{"compound": "La6CoTe2", "space_group": "P-62m", "method": "r²SCAN+rVV10", "states at Fermi level with spin-orbit coupling [per eV per atom]": 0.75}
{"compound": "Ta3Te4", "space_group": "C2/m", "method": "DFT (r2SCAN)", "states at Fermi level with spin-orbit coupling [per eV per atom]": 0.47}
{"compound": "FeIrO₆Pd", "space_group": "P-31c", "method": "r²SCAN+U", "states at Fermi level with spin-orbit coupling [per eV per atom]": 0.30}
{"compound": "AgGaTe₂", "space_group": "R3m", "method": "r²SCAN+rVV10", "states at Fermi level with spin-orbit coupling [per eV per atom]": 0.14}
{"compound": "Cu2PdSn", "space_group": "P4/mmm", "method": "DFT (r2SCAN)", "states at Fermi level with spin-orbit coupling [per eV per atom]": 0.35}
{"compound": "La4PtTe2Se", "space_group": "P2/m", "method": "r²SCAN+rVV10", "states at Fermi level with spin-orbit coupling [per eV per atom]": 0.63}
{"compound": "Hf₂Mn₉Sc", "space_group": "P1", "method": "DFT (r2SCAN)", "states at Fermi level with spin-orbit coupling [per eV per atom]": 0.70, "cohesive energy with spin-orbit coupling [eV/atom]": 3.84}
{"compound": "AcCr4Se8", "space_group": "R-3m", "method": "r²SCAN+rVV10", "states at Fermi level with spin-orbit coupling [per eV per atom]": 0.29}
{"compound": "CrCuFr₂S₄", "space_group": "Fddd", "method": "r²SCAN+rVV10", "states at Fermi level with spin-orbit coupling [per eV per atom]": 0.49}
{"compound": "Au₂Eu₃", "space_group": "R-3", "method": "DFT (r2SCAN)", "states at Fermi level with spin-orbit coupling [per eV per atom]": 0.83}
{"compound": "La3Ir2Si3", "space_group": "Cmcm", "method": "DFT (r2SCAN)", "states at Fermi level with spin-orbit coupling [per eV per atom]": 0.65, "cohesive energy with spin-orbit coupling [eV/atom]": 5.72}
{"compound": "AuLa₂Pd", "space_group": "Amm2", "method": "DFT (r2SCAN)", "states at Fermi level with spin-orbit coupling [per eV per atom]": 0.89}
{"compound": "BiCoSe₂", "space_group": "R-3m", "method": "DFT (r2SCAN)", "states at Fermi level with spin-orbit coupling [per eV per atom]": 0.26}
{"compound": "IrMg₂RhSn₄", "space_group": "Amm2", "method": "DFT (r2SCAN)", "states at Fermi level with spin-orbit coupling [per eV per atom]": 0.30}
{"compound": "BiPd₂Zr", "space_group": "P4/mmm", "method": "DFT (r2SCAN)", "states at Fermi level with spin-orbit coupling [per eV per atom]": 0.33}
{"compound": "Ag2Au6In", "space_group": "C2/m", "method": "DFT (r2SCAN)", "states at Fermi level with spin-orbit coupling [per eV per atom]": 0.28}
{"compound": "AgPt₄Sn₃Sr₂", "space_group": "P-4m2", "method": "DFT (r2SCAN)", "states at Fermi level with spin-orbit coupling [per eV per atom]": 0.46}
{"compound": "AlAuCSc₂", "space_group": "P4/mmm", "method": "DFT (r2SCAN)", "states at Fermi level with spin-orbit coupling [per eV per atom]": 0.50}
{"compound": "MoNbPt₆", "space_group": "Pmm2", "method": "DFT (r2SCAN)", "states at Fermi level with spin-orbit coupling [per eV per atom]": 0.54}
{"compound": "In₂Sn₄Sr₃", "space_group": "C2/m", "method": "DFT (r2SCAN)", "states at Fermi level with spin-orbit coupling [per eV per atom]": 0.39}
{"compound": "HgInNa", "space_group": "P-6m2", "method": "DFT (r2SCAN)", "states at Fermi level with spin-orbit coupling [per eV per atom]": 0.30}
{"compound": "HfPu₂Rb₃Te₆", "space_group": "C2/m", "method": "r²SCAN+rVV10", "states at Fermi level with spin-orbit coupling [per eV per atom]": 0.65}
{"compound": "CuHfS₄Zr", "space_group": "Imma", "method": "DFT (r2SCAN)", "states at Fermi level with spin-orbit coupling [per eV per atom]": 0.38, "cohesive energy with spin-orbit coupling [eV/atom]": 5.42}
{"compound": "PtPaO5", "space_group": "C2/c", "method": "DFT (r2SCAN)", "states at Fermi level with spin-orbit coupling [per eV per atom]": 0.46}
{"compound": "Fe2Ir6Zn", "space_group": "P42/mnm", "method": "DFT (r2SCAN)", "states at Fermi level with spin-orbit coupling [per eV per atom]": 0.80, "cohesive energy with spin-orbit coupling [eV/atom]": 5.52}
{"compound": "Au₅Ca₆Pd", "space_group": "Cmmm", "method": "DFT (r2SCAN)", "states at Fermi level with spin-orbit coupling [per eV per atom]": 0.54}
{"compound": "CuSb₂", "space_group": "P-3m1", "method": "r²SCAN+rVV10", "states at Fermi level with spin-orbit coupling [per eV per atom]": 0.44}
{"compound": "Au₂La₅NRh", "space_group": "Cmc2₁", "method": "DFT (r2SCAN)", "states at Fermi level with spin-orbit coupling [per eV per atom]": 0.61}
{"compound": "Nb₅Ta₆Ti", "space_group": "Immm", "method": "DFT (r2SCAN)", "states at Fermi level with spin-orbit coupling [per eV per atom]": 1.35, "cohesive energy with spin-orbit coupling [eV/atom]": 6.78}
{"compound": "InPdPt₃", "space_group": "Pnma", "method": "DFT (r2SCAN)", "states at Fermi level with spin-orbit coupling [per eV per atom]": 0.84}
{"compound": "Mo₄Ta₂TiW₂", "space_group": "C2/m", "method": "DFT (r2SCAN)", "states at Fermi level with spin-orbit coupling [per eV per atom]": 0.51}
{"compound": "IrNiTa", "space_group": "P6₃/mmc", "method": "DFT (r2SCAN)", "states at Fermi level with spin-orbit coupling [per eV per atom]": 0.21, "cohesive energy with spin-orbit coupling [eV/atom]": 6.68}